DFT results

delafossite CuInO2 in R-3m, F on O's site, in the growth that favours it most; r2SCAN with HSE06 band edges; E<sub>form</sub> at the VBM (q = +1) 0.32 eV; E<sub>form</sub> at the VBM (q = 0) 1.91 eV; E<sub>form</sub> at the VBM (q = -1) 4.21 eV
Ge<sub>2</sub>As<sub>2</sub>Te<sub>5</sub> in P-3m1, No. 164; HSE06+SOC; σ/τ (undoped, 300 K) 0.0027 ×10¹⁸ per Ω m s; σ/τ (undoped, 600 K) 0.38 ×10¹⁸ per Ω m s; σ/τ (undoped, 900 K) 2.5 ×10¹⁸ per Ω m s
Al<sub>5</sub>BN<sub>6</sub> in P31m, No. 157, +3% [0001] uniaxial strain; DFT-r2SCAN (remark: without LO-TO splitting); top zone-centre optical mode 806 cm^-1
PdS2O7 in P21/c, at 300 K; DFT-r2SCAN; volumetric heat capacity at constant volume 2.03 MJ/(m³ K)
Ca<sub>2</sub>AuGa (010) surface in Amm2, No. 38, 4.1 Å slab; DFT-HSE06; work function φ 2.44 eV
SrRuAs<sub>2</sub> in P4/nmm, No. 129; DFT-r2SCAN; hyperbolic bandwidth 1.07 eV; mean imaginary part of the interband dielectric function from 800 to 2500 nm 10
Cu<sub>5</sub>ZnGa<sub>2</sub> in P4/mmm, No. 123; DFT-r2SCAN; principal EFG component V<sub>zz</sub> at the Zn site -0.20 ×10²¹ V/m²; asymmetry parameter of the electric field gradient at Zn 0.00; Zn quadrupolar coupling constant C<sub>Q</sub> (absolute value) 0.605 MHz; highest pure quadrupole resonance frequency of zinc 0.181 MHz
SrZn<sub>3</sub>(CO<sub>3</sub>)<sub>4</sub> in R32, No. 155; DFT-r2SCAN; basal-plane hole effective mass 2.7 m₀; m*<sub>h</sub>,∥c 7.7 m₀
Na<sub>3</sub>CeSb<sub>3</sub>Se<sub>8</sub> in R-3m, No. 166; r2SCAN+rVV10; E<sub>hull</sub> 55 meV per atom; cohesive energy 3.44 eV per atom; volumetric mass density 4.92 g/cc; formation energy E<sub>f</sub> calculated with spin–orbit coupling (SOC) -0.924 eV per atom
BiSbTe3 in P2/m, Hf on Bi's site; r2SCAN+rVV10 with HSE06 band edges (remark: further charges may be stable); trap level E<sub>t</sub> − E<sub>v</sub> (+/0) 0.63 eV; donor ionization energy (+/0) 0.00 eV
CdZnTe2 in Cm; HSE06+SOC; σ/τ (undoped, 900 K) 0.00020 ×10¹⁸ per Ω m s
ordered In<sub>0.625</sub>Ga<sub>0.375</sub>P in Cm, No. 8, Va<sub>In</sub> (q = 0) center (site 3 of 5), periodic cell with 32 atoms; DFT-PBEsol; calculated largest energy gap near the Fermi level 0.660 eV; calculated energy gap between occupied and unoccupied states 0.000 eV
Li<sub>2</sub>IrPdN in P4/mmm, No. 123; DFT-r2SCAN; Ir 5d PDOS per atom integrated over occupied states 7.6; centroid of the occupied Ir 5d PDOS (E<sub>F</sub> = 0) -3.28 eV; Pd 4d PDOS per atom integrated over occupied states 9.5; centroid of the occupied Pd 4d PDOS (E<sub>F</sub> = 0) -2.20 eV; N 2p PDOS per atom integrated over occupied states 4.3; centroid of the occupied N 2p PDOS (E<sub>F</sub> = 0) -5.48 eV
AuScTe<sub>2</sub> in I-42d, No. 122; HSEsol; calculated band-gap energy 1.70 eV
Zr<sub>2</sub>Pd<sub>3</sub>In in P-3m1, No. 164; DFT-r2SCAN; free-carrier plasma frequency 2.46 eV; rms band velocity at the Fermi level 2.71 ×10⁵ m/s; figure of merit ρ<sub>0λ</sub> 24.0 ×10⁻¹⁶ Ω m²; ħω_p,min 2.43 eV; max. plasma freq. 2.47 eV; best-axis ρλ 23.8 ×10⁻¹⁶ Ω m²
Na2MnFeO4 in P2/m; r2SCAN+U; net magnetization 0.00 μB per atom
monoclinic silver(I,III) oxide; r2SCAN shifted to the HSE06 gap; calculated offset of the absorption onset above the band gap 0.22 eV; threshold energy for direct absorption of 10 per micrometer 1.10 eV; linear absorption coefficient (direct transitions, 589 nm) 40 per μm; ideal PCE at 0.5 μm absorber thickness (direct transitions only) 23.7 %
MnCuSb<sub>2</sub> in Amm2, No. 38; DFT-r2SCAN; free-carrier plasma frequency 6.80 eV; rms band velocity at the Fermi level 8.71 ×10⁵ m/s; figure of merit ρ<sub>0λ</sub> 9.78 ×10⁻¹⁶ Ω m²; ħω_p,min 6.67 eV; max. plasma freq. 6.89 eV; best-axis ρλ 9.23 ×10⁻¹⁶ Ω m²
Ga<sub>5</sub>H<sub>9</sub> in I4mm, No. 107; G0W0+BSE; binding energy E<sub>b</sub> of the lowest-energy direct exciton 0.883 eV; energy of the lowest optically active exciton 3.535 eV; R at 589 nm 11.13 %; optical constant n at 589 nm 2.001
ScTi<sub>5</sub>Rh<sub>6</sub> in Cmmm, No. 65; DFT-r2SCAN; ρλ along the worst axis 27.3 ×10⁻¹⁶ Ω m²
MgBeTe2 in Pmn21, holes; HSE06+SOC; thermoelectric power (TEP) at 900 K with doping of 1e+18 per cubic centimetre 615 μV K⁻¹; thermoelectric power (TEP) at 900 K with doping of 1e+19 per cubic centimetre 418 μV K⁻¹; thermoelectric power (TEP) at 900 K with doping of 1e+20 per cubic centimetre 235 μV K⁻¹; thermoelectric power (TEP) at 900 K with doping of 1e+21 per cubic centimetre 94 μV K⁻¹
Sr<sub>2</sub>MgSb<sub>2</sub> in Cmc2<sub>1</sub>, No. 36, H<sub>i</sub> center, growth conditions most conducive to defect formation; r2SCAN+rVV10 with HSE06 band edges; E<sub>form</sub> (E<sub>F</sub> at midgap) 1.38 eV
Ti<sub>2</sub>Ag in I4/mmm, No. 139, 600 K; DFT-r2SCAN; cutoff frequency for 50% of the phonon heat transport 81 cm^-1; cutoff frequency for 90% of the phonon heat transport 217 cm^-1
ScPtGaSi in Amm2; DFT-r2SCAN; ρλ along the worst axis 25.6 ×10⁻¹⁶ Ω m²
TiVAu in P4/nmm, No. 129; DFT-r2SCAN; free-carrier plasma frequency 1.88 eV; rms band velocity at the Fermi level 1.40 ×10⁵ m/s; figure of merit ρ<sub>0λ</sub> 22.7 ×10⁻¹⁶ Ω m²; ħω_p,min 1.84 eV; max. plasma freq. 1.96 eV; best-axis ρλ 21.7 ×10⁻¹⁶ Ω m²
ScNi<sub>2</sub>P<sub>2</sub> in P4/nmm, No. 129; DFT-r2SCAN; electronic density of states at the Fermi level N(E<sub>F</sub>) 0.34 per eV per atom
barium germanate in P-62m, No. 189; DFT-r2SCAN; band gap pressure coefficient 49.2 meV/GPa; calculated dE_g/d ln V -2.54 eV; calculated direct-gap volume deformation potential a<sub>V</sub> -2.54 eV; bulk modulus 51.5 GPa
zirconium silicate in I4<sub>1</sub>/amd, No. 141, H<sub>i</sub>–H<sub>i</sub> pair; DFT-HSE06; pair binding energy ((H<sub>i</sub>-H<sub>i</sub>) (q = +2) formed from H<sub>i</sub> (q = +1) + H<sub>i</sub> (q = +1), energy released on pairing) -0.22 eV; pair binding energy ((H<sub>i</sub>-H<sub>i</sub>) (q = 0) formed from H<sub>i</sub> (q = -1) + H<sub>i</sub> (q = +1), energy released on pairing) 1.51 eV; pair binding energy ((H<sub>i</sub>-H<sub>i</sub>) (q = -2) formed from H<sub>i</sub> (q = -1) + H<sub>i</sub> (q = -1), energy released on pairing) -0.23 eV
Ta<sub>2</sub>NbRu in Fm-3m, No. 225; DFT-r2SCAN; ε<sub>2</sub>^inter(3 eV) 21; ε<sub>2</sub>^inter(5 eV) 15
4H-SiC channel with an amorphous Nb<sub>0.6</sub>Ti<sub>0.4</sub>O<sub>2.3</sub> dielectric; r2SCAN with hybrid band edges (remark: a learned potential made the glass); valence band offset (barrier for holes) 2.153 eV
Ta<sub>2</sub>Se<sub>3</sub> in C2/m, No. 12; r2SCAN+rVV10; energy cost of exfoliation per unit area (ΔE<sub>exf</sub>) 21.5 meV/Å²; E<sub>exf</sub> 71 meV per atom; monolayer work function 4.97 eV; monolayer thickness excluding van der Waals radii 4.67 Å; lattice strain on going from bulk to free-standing monolayer 0.0 %
SnGe<sub>3</sub>S<sub>2</sub>Se<sub>2</sub> in R3m, No. 160, P = 6 GPa; DFT-r2SCAN; lowest zone-centre optic mode frequency (negative when imaginary) 57.12 cm^-1